Computed values

Ca₅B₃O₉F (space group Cm), +0.75% uniaxial strain along [010] / DD-r2SCANH / computed smallest direct gap: 8.069 eV
AlGaAg₂O₄ (space group P3̄m1), Ga antisite on the Ag site (GaAg), in equilibrium with the phases into which the crystal would decompose / r2SCAN with HSE06 band edges (remark: further charges may be stable) / formation energy with Fermi level in mid gap: 3.71 eV
Ga₃InTe₁₀ (space group Cm) / r2SCAN+D3(BJ) / electron effective mass: 0.31 electron masses
monoclinic ZrO₂ (space group P2₁/c), Mg incorporated on the Zr sublattice next to C incorporated on the O sublattice (MgZr–CO) / PBE0 / metastable transition level above valence band (+2/+1): 3.98 eV / metastable transition level above valence band (+1/0): 3.93 eV
AlCa₃N (space group Pm3̄m) / DFT-r2SCAN / absorption of a small sphere in water (400 to 700 nm): 17 μm²/μm³ / absorption of a small sphere in water (700 to 1350 nm): 18 μm²/μm³
a-Zr-Si-Ta (16 at.% Si and 14 at.% Ta, balance Zr) / DFT-r2SCAN (remark: a learned potential made the glass) / Kubo-Greenwood resistivity at 300 K: 171 μΩ cm
SnRhCoHf (space group F4̄3m) / r2SCAN with spin–orbit coupling / orbital moments (spins along a, Co): 0.067 μB / orbital moments (spins along a, Rh): 0.026 μB
InSbSe₃ (space group Cmc2₁) / HSE06 with spin–orbit coupling / undoped conductivity over relaxation time (c, 300 K): 1.3e-05 ×10¹⁸ per Ω m s / undoped conductivity over relaxation time (c, 600 K): 0.012 ×10¹⁸ per Ω m s / undoped conductivity over relaxation time (c, 900 K): 0.15 ×10¹⁸ per Ω m s
SO₂F₂ (space group P4₁2₁2) / r2SCAN+rVV10 / energy above hull: 0.0 meV/atom / cohesive energy: 3.78 eV/atom / density: 2.39 g/cm³
Pu₂MgI₆ (space group C2/m) / r2SCAN+rVV10 / hole mass (along b): 5.6 m_e / hole mass (at 3° from a): 17 m_e
AgMg2InS4 (space group I-42m), electrons / r2SCAN with spin–orbit coupling / highest power factor over relaxation time (300 K): 2.0 ×10¹⁰ W/(m K² s) / highest power factor over relaxation time (600 K): 5.4 ×10¹⁰ W/(m K² s) / highest power factor over relaxation time (900 K): 9.6 ×10¹⁰ W/(m K² s)
GaPtAgO₄ (space group Imma), (101)-oriented surface, terminated by half a plane of Ga over Ag / DFT-r2SCAN / tensile surface stress averaged over directions: 0.3 N/m
AgFe₃S₂O₁₄H₆ (space group R3̄m) / r2SCAN+U shifted to the HSE06 gap / refractive index at 589 nm (across c): 1.86 / refractive index at 589 nm (along c): 1.82; vs observed: refractive index 1.882 (argentojarosite, at 589 nm, in the basal plane), refractive index 1.785 (argentojarosite, at 589 nm, along c)
KHoS₂ (0001) (R3̄m)/AgAlSe₂ (110) (I4̄2d) heterointerface, fit 2 / r2SCAN+rVV10 with HSE06 band edges (remark: 4f levels left out) / valence offset (film less substrate): 2.09 eV / conduction offset (film less substrate): 2.96 eV
AlTiB₄ (space group P6/mmm), 2 + 2 superlattice / DFT-r2SCAN / resistivity from phonons at 300 K (in the basal plane): 10.10 μΩ cm / resistivity from phonons at 300 K (along c): 15.53 μΩ cm / electron-phonon coupling constant λ: 0.307 / electrons' mean free path at 300 K: 15.76 nm
AlGaCu₂Te₄ (space group I4̄), Ag incorporated on the Ga sublattice (AgGa) / the study of a defect in HSE06 (with r2SCAN+rVV10's lattice and size correction) / defect's acceptor level by HSE06, above the valence-band top: 0.16 eV / defect's deepest level by HSE06, from the nearer band edge: 0.53 eV